SnGe5Se5Te (P3m1) was studied in DFT (r2SCAN), where its cell volume V (Z = 1) equals 302.3 Å³. Within DFT-LDA, Sc2ZnAl3 (P63/mmc) is found to have a cell volume (12 atoms) of 201.2 Å³ and a volume per atom of 16.76 Å³. Within DFT (r2SCAN), Ti₄Ta₂In₃N₃ (C2/c, No. 15) is found to have a conventional cell volume (48 atoms) of 699.4 Å³. Within DFT (r2SCAN), FeIr₅Al₄ (P4/mmm, No. 123) is found to have a volume of the conventional unit cell (10 atoms) of 134.4 Å³. Within DFT (r2SCAN), rock-salt CaS (Fm-3m) is found to have a volume of the unit cell (Z = 4) of 184.8 Å³. BeHg2Zn2Se5 (I-4m2) was studied in rVV10, where its volume of the unit cell equals 499.9 Å³, its number of formula units Z equals 2 and its volume per atom equals 24.99 Å³. molybdenum hemicarbide (I4/mcm, No. 140) was studied in DFT (PBEsol), where its cell volume V (12 atoms) equals 137.9 Å³ and its volume per atom equals 11.49 Å³. La₃PAs₂ (Immm, No. 71) was studied in rev-vdW-DF2, where its cell volume V equals 347.1 Å³ and its number of atoms in the cell equals 12. zincblende indium monobismuthide was studied in DFT (PBEsol), where its volume of the unit cell (Z = 4) equals 303.8 Å³. palladium monosulfide (P4₂/mmc, No. 131) was studied in DFT (r2SCAN), where its volume of the unit cell (4 atoms) equals 75.40 Å³. AlB2-type zirconium boride was studied in BLYP, where its unit-cell volume equals 31.74 Å³ and its number of formula units Z equals 1. Within PET-OMat-S (machine-learned potential), hcp Fe (P63/mmc) is found to have a unit cell volume (2 atoms) of 20.40 Å³ and a volume per atom of 10.20 Å³.